Computed values

SnGeSi14 (space group Amm2) / PBE / cell volume 687.7 Å³ / number of formula units Z 2 / volume per atom 21.49 Å³
Na2AgO2 (space group Immm) / r2SCAN / unit-cell volume 147.0 Å³ / number of formula units Z 2
TiCuZnIn (space group Pmmm) / r2SCAN / unit-cell volume (Z = 1) 64.00 Å³ / volume per atom 16.00 Å³
Lu2OsAl3 (space group R-3m) / r2SCAN / unit-cell volume (hexagonal axes) 326.3 Å³ / number of formula units Z 3 / volume per atom 18.13 Å³
TlSeO3F (space group P21/m) / SevenNet-l3i5 (machine-learned potential) / unit-cell volume (Z = 2) 206.3 Å³
TlOBr (space group R-3m) / r2SCAN+rVV10 / unit cell volume (hexagonal axes) 367.7 Å³ / number of formula units Z 6
B2 CoFe (space group Pm-3m) / EAM (force field) / conventional cell volume 22.75 Å³ / number of atoms in the cell 2 / volume per atom 11.37 Å³
Nb2Mo2O11 (space group Imm2) / r2SCAN / volume of the unit cell (30 atoms) 402.3 Å³ / volume per atom 13.41 Å³
Pt5Zn2Al (space group Pbam) / PET-OMat-S (machine-learned potential) / volume of the conventional unit cell 238.2 Å³ / number of atoms in the cell 16
Ta3Mo4 (space group R-3m) / PBEsol / volume of the conventional unit cell (hexagonal axes) 340.1 Å³ / number of atoms in the cell 21 / volume per atom 16.20 Å³
312 MAX phase Ti3C2Ge / LDA / unit cell volume (12 atoms) 140.4 Å³ / volume per atom 11.70 Å³
Pd7PtSn (space group Fmm2) / r2SCAN / volume of the unit cell (Z = 4) 556.9 Å³
Ni2PdSb6 (space group P-31m) / r2SCAN+rVV10 / cell volume (Z = 1) 197.1 Å³ / volume per atom 21.90 Å³
Ag2CdPb (space group Fm-3m) / PET-OMat-S (machine-learned potential) / cell volume V 355.5 Å³ / number of atoms in the cell 16 / volume per atom 22.22 Å³
GaPd6Te (space group P4/mmm) / r2SCAN-L / cell volume (8 atoms) 128.1 Å³ / volume per atom 16.02 Å³
Ti4CoIr (space group P4/nbm) / r2SCAN / cell volume V (12 atoms) 190.0 Å³
beta-NaAlO2 / r2SCAN / volume of the unit cell 196.3 Å³ / number of formula units Z 4
Ge3Si5 (space group R3m) / MACE-MPA-0 (machine-learned potential) / cell volume (hexagonal axes) 513.3 Å³ / number of formula units Z 3
Ni4Au2Sn7 (space group C2/m) / MACE-MPA-0 (machine-learned potential) / conventional cell volume (Z = 2) 520.3 Å³
Ba2SrIrSe6 (space group Fm-3m) / r2SCAN / unit-cell volume (40 atoms) 1199 Å³ / volume per atom 29.97 Å³
Ga5As4Bi (space group Imm2) / PBEsol / unit cell volume (Z = 2) 485.0 Å³
Ir4Ni4Ge3Si5 (space group Pm) / PBEsol / cell volume 217.0 Å³ / number of formula units Z 1
Cu2Al3 (space group P-3m1) / HSE06 / cell volume V 73.94 Å³ / number of formula units Z 1
Zr3O3N2 (space group P-1) / r2SCAN / conventional cell volume 228.5 Å³ / number of atoms in the cell 16